DFT results

| Compound | Space group | System | Method | Remark | Result |
|---|---|---|---|---|---|
| monoclinic HfO2 | P21/c | N_O–Ti_Hf complex | HSE06 | - | metastable transition level ε(3+/4+) measured from the VBM 0.68 eV; metastable transition level ε(3+/4+) measured down from the CBM 5.00 eV; metastable transition level ε(+/2+) measured from the VBM 1.92 eV; metastable transition level ε(+/2+) measured down from the CBM 3.77 eV; metastable transition level ε(0/+) measured from the VBM 2.06 eV; metastable transition level ε(0/+) measured down from the CBM 3.63 eV |
| ordered Hf0.5Zr0.5O2 | Pc | V_Hf–V_O complex, ordered mixed crystal | r2SCAN | v_Hf–v_O(-4) may not be converged | metastable transition level ε(5−/4−) measured from the VBM 4.76 eV |